DFT results

Calculations on Cs2Li2PaTe4 [C2/m] with HSE06 hybrid DFT yield a calculated band gap of 2.13 eV.

Calculations on Ag3AlGa2O6 [C2/m] (uniaxial strain ∥ [001]: +2%, transverse dimensions constant) with r2SCAN meta-GGA yield a lowest ω_opt(Γ) (< 0 if imaginary) of 85.20 cm^-1, an average electronic part of the relative permittivity of 5.548 and a zero-frequency electronic refractive index (directional average) of 2.356.